First-principles data

Calculations on the niobium vanadium copper germanide NbVCu2Ge4 (P4mm) with r²SCAN yield an electron occupation of the 4d subshell per niobium atom of 4.5, a centre of gravity of the occupied Nb 4d states with respect to the Fermi energy of -2.82 eV, an electron occupation of the 3d subshell per vanadium atom of 4.1, a centre of gravity of the occupied V 3d states with respect to the Fermi energy of -1.93 eV, an electron occupation of the 3d subshell per copper atom of 9.7 and a centre of gravity of the occupied Cu 3d states with respect to the Fermi energy of -3.82 eV.